Calculated properties

r2SCAN+rVV10 run on fcc copper(110)/hexagonal molybdenum ditelluride (0001), coincidence cell 2 (remark: this method failed a lab check: work of separation) finished: work of separation = 1.02 J/m²
r2SCAN+rVV10 run on orthorhombic germanium monosulfide (001)/rhombohedral aluminum fluoride (011̄2) finished: work of separation = 0.22 J/m², shortest distance across = 2.66 Å, interface dipole = -0.85 eV